r2SCAN gives Hf₂TaNbGe₂ in Immm a density of states within about 0.4 eV of the Fermi level of 0.438 states/eV per atom. HSE06 gives Mg2HgZn3Te6 in P3m1 a theoretical smallest direct gap of 1.413 eV.